Calculated properties

Crystal; Symmetry; Theory; Remark; Result
GdSO4F; Pnma, #62; PBE+U; -; unit-cell volume (28 atoms) 394.0 Å³
MgNi5; Cmmm; DFT (PBEsol); -; "unit cell volume 134.2 Å³; number of formula units Z 2"
Mn2CoNi; P4/mmm, #123; MEAM (force field); doubtful: it relaxed to a cell whose proportions differ from the given one's by over 8%; "unit cell volume (Z = 1) 45.94 Å³; volume per atom 11.48 Å³"
K2TeO3 (potassium tellurite); P-3, #147; DFT (PBE); -; unit cell volume (Z = 2) 256.4 Å³